Simulation summary

crystal & symmetry & functional & result \\
\hline
AlCrO2(OH)2 & No. 156 & r2SCAN+rVV10 & unit cell volume 65.28 Å³; number of atoms in the cell 8 \\
CdSiP2 chalcopyrite & - & DFT-PBEsol & unit cell volume 335.5 Å³; number of atoms in the cell 16 \\
Ga4Al2P3Sb2As & No. 146 & DFT (r2SCAN) & unit cell volume (hexagonal axes) 842.1 Å³; number of atoms in the cell 36; volume per atom 23.39 Å³ \\
CsTaSBr4 & No. 5 & HSE06+D3 & unit cell volume 436.0 Å³; number of formula units Z 2 \\
La3Rh2In3 intermetallic & No. 189 & TM & unit cell volume 200.0 Å³; number of formula units Z 1; volume per atom 25.00 Å³ \\
Ga3Al2As5 (gallium aluminum arsenide) & No. 44 & PET-OMAD-S+D3(BJ) (machine-learned potential) & unit cell volume 442.5 Å³; number of formula units Z 2; volume per atom 22.13 Å³ \\
Ti3C2Sb & P63/mmc & DFT-PBEsol & unit cell volume 155.2 Å³; number of atoms in the cell 12 \\
KSr2NClF & No. 156 & DFT (r2SCAN) & unit cell volume (6 atoms) 130.6 Å³; volume per atom 21.76 Å³ \\
GeSi2O6 & C2 & DFT-PBEsol & unit cell volume (18 atoms) 235.5 Å³; volume per atom 13.08 Å³ \\
Sc2InSb (scandium indium antimonide) & No. 166 & MACE-MPA-0 (machine-learned potential) & unit cell volume (hexagonal axes, Z = 3) 308.1 Å³ \\
Fe3Pt2 intermetallic & No. 43 & DFT (r2SCAN) & unit cell volume (Z = 8) 551.6 Å³; volume per atom 13.79 Å³ \\
Fr2RbK3H6 & Cm & DFT-PBEsol & unit cell volume 622.2 Å³; number of formula units Z 2; volume per atom 25.92 Å³ \\
NbIrZn intermetallic & No. 187 & PET-MAD-S 1.6 (machine-learned potential) & unit cell volume (Z = 1) 45.61 Å³; volume per atom 15.20 Å³ \\
YBO3 & No. 63 & DFT (r2SCAN) & unit cell volume 654.0 Å³; number of atoms in the cell 60 \\
Rb2CdZrO4 (rubidium cadmium zirconium oxide) & No. 82 & r2SCAN+D3(BJ) & unit cell volume 312.5 Å³; number of formula units Z 2; volume per atom 19.53 Å³ \\
InGaSSe & No. 160 & r2SCAN+D3(BJ) & unit cell volume (hexagonal axes) 304.7 Å³; number of atoms in the cell 12 \\
Rb3Ag3As2 & R-3m & PET-MAD-S 1.6+D3(BJ) (machine-learned potential) & unit cell volume (hexagonal axes, 24 atoms) 697.7 Å³ \\
K3GaV2O8 (potassium gallium vanadium oxide) & No. 164 & DFT (r2SCAN) & unit cell volume (Z = 1) 200.8 Å³; volume per atom 14.34 Å³ \\
Cr3C2 & Pnma & HSEsol & unit cell volume (20 atoms) 177.8 Å³; volume per atom 8.890 Å³ \\
BiO2 (bismuth oxide) & No. 52 & DFT (r2SCAN) & unit cell volume 357.4 Å³; number of atoms in the cell 24 \\
Sn6SSe3Te2 & No. 156 & PET-OMAD-S (machine-learned potential) & unit cell volume 327.5 Å³; number of formula units Z 1 \\
BaMg2AgGa intermetallic & No. 107 & DFT (r2SCAN) & unit cell volume (Z = 2) 262.6 Å³; volume per atom 26.26 Å³ \\
AlGaTe2 (aluminum gallium telluride) & No. 123 & HISS & unit cell volume 98.40 Å³; number of formula units Z 1 \\
BaYIn2 intermetallic & No. 123 & r2SCAN+rVV10 & unit cell volume (4 atoms) 125.6 Å³ \\